When cubic SrTiO3(110) deposited on fluorite CaF2(110) is calculated with r2SCAN+rVV10, the work of separation per unit area is 0.94 J/m2, the shortest nearest-neighbor distance across the interface is 2.25 Å and the interface dipole barrier is 1.68 eV. We ran HSE06 + SOC on hole-type charge carriers in Al2OSi (space group I-42d) and found that its maximum PF/τ at 900 K with a Seebeck coefficient of at least 100 μV/K in magnitude is 41 ×10¹⁰ W/(m K² s).